{"formula": "Ba4P3", "sg": "Pbam", "xc": "r²SCAN+rVV10", "m*_DOS (electrons) [m_0]": 0.87, "effective density of states at the conduction band edge at room temperature [per cm³]": 2.1e+19, "energy of the next conduction band above the lowest one [eV]": 0.16, "hole effective mass [m_0]": 1.2, "mh* (DOS) [m_0]": 1.1, "VB effective density of states at room temperature [per cm³]": 3e+19}